Calculated properties

disodium disulfate in P-1 | DFT (r2SCAN) | elongation of the equilibrium shape 1.1 | flatness of the equilibrium shape 1.49 | share of the equilibrium shape on its main form of face 32 % | mean surface energy of the equilibrium shape 0.22 J/m² | formation energy of a 5 nm particle -1.723 eV per atom | sphericity of the equilibrium shape 0.841
Ti-Ta-Sn compound Ti$_{2}$TaSn in Cmcm | DFT (r2SCAN) | elongation of the equilibrium shape 1.14 | flatness of the equilibrium shape 1.102 | share of the equilibrium shape on its main form of face 34 % | mean surface energy of the equilibrium shape 1.86 J/m² | formation energy of a 5 nm particle -0.031 eV per atom | sphericity of the equilibrium shape 0.94
Sc4As3 in I-43d | DFT (r2SCAN) | elongation of the equilibrium shape 1 | flatness of the equilibrium shape 1 | mean surface energy of the equilibrium shape 1.14 J/m² | formation energy of a 5 nm particle -1.183 eV per atom | sphericity of the equilibrium shape 0.98 | share of the equilibrium shape on {100} 9.4 %
zirconium zinc carbide Zr$_{4}$ZnC$_{2}$ in Cmcm | DFT (r2SCAN) | elongation of the equilibrium shape 1.03 | flatness of the equilibrium shape 1.057 | share of the equilibrium shape on its main form of face 40 % | mean surface energy of the equilibrium shape 1.95 J/m² | formation energy of a 5 nm particle -0.434 eV per atom | sphericity of the equilibrium shape 0.92
Sr6Pb2O in P21/c | r2SCAN+rVV10 | elongation of the equilibrium shape 1.01 | flatness of the equilibrium shape 1.03 | share of the equilibrium shape on its main form of face 32 % | mean surface energy of the equilibrium shape 0.60 J/m² | formation energy of a 5 nm particle -0.961 eV per atom | sphericity of the equilibrium shape 0.911
niobium vanadium nickel phosphide Nb$_{4}$VNi$_{4}$P$_{4}$ in I4/m | DFT (r2SCAN) | elongation of the equilibrium shape 1.06 | flatness of the equilibrium shape 1 | share of the equilibrium shape on its main form of face 28 % | mean surface energy of the equilibrium shape 2.17 J/m² | formation energy of a 5 nm particle -0.700 eV per atom | sphericity of the equilibrium shape 0.96
InNb$_{6}$Te$_{3}$Se$_{5}$ in P-6 | r2SCAN+rVV10 | elongation of the equilibrium shape 1.21 | flatness of the equilibrium shape 1 | share of the equilibrium shape on its main form of face 50 % | mean surface energy of the equilibrium shape 0.92 J/m² | formation energy of a 5 nm particle -0.643 eV per atom | sphericity of the equilibrium shape 0.95
tantalum sulfide Ta$_{2}$S$_{3}$ in P2$_{1}$/m | DFT (r2SCAN) | elongation of the equilibrium shape 1.01 | flatness of the equilibrium shape 3.04 | share of the equilibrium shape on its main form of face 61 % | mean surface energy of the equilibrium shape 0.45 J/m² | formation energy of a 5 nm particle -1.066 eV per atom | sphericity of the equilibrium shape 0.71
Ca-Zn-Ga compound Ca$_{2}$Zn$_{3}$Ga$_{5}$ in Ibam | r2SCAN+rVV10 | elongation of the equilibrium shape 1.14 | flatness of the equilibrium shape 1.01 | mean surface energy of the equilibrium shape 1.125 J/m² | formation energy of a 5 nm particle -0.254 eV per atom | sphericity of the equilibrium shape 0.95
Ti(CO3)2 in P21/c | r2SCAN+rVV10 (remark: with most of the surface rearranged) | elongation of the equilibrium shape 1.12 | flatness of the equilibrium shape 1.28 | share of the equilibrium shape on its main form of face 22 % | mean surface energy of the equilibrium shape 0.83 J/m² | formation energy of a 5 nm particle -1.937 eV per atom | sphericity of the equilibrium shape 0.93
Hf-Cu-Ga compound Hf$_{2}$CuGa$_{3}$ in Cm | r2SCAN+rVV10 | elongation of the equilibrium shape 1.03 | flatness of the equilibrium shape 1.05 | mean surface energy of the equilibrium shape 1.94 J/m² | formation energy of a 5 nm particle -0.264 eV per atom | sphericity of the equilibrium shape 0.96
barium zirconium nitride BaZrN$_{2}$ in P4/nmm | DFT (r2SCAN) | elongation of the equilibrium shape 1 | flatness of the equilibrium shape 1.71 | share of the equilibrium shape on its main form of face 43 % | mean surface energy of the equilibrium shape 0.902 J/m² | formation energy of a 5 nm particle -1.390 eV per atom | sphericity of the equilibrium shape 0.86